DFT results

| formula | symmetry | functional | mean atomic volume [Å³/atom] |
|---|---|---|---|
| orthorhombic Rh$_3$Ge$_2$ | No. 63 | DFT (r2SCAN) | 14.6 |
| tetragonal Ca$_2$LaNbO$_6$ | No. 87 | r²SCAN+D3(BJ)-ATM | 14.4 |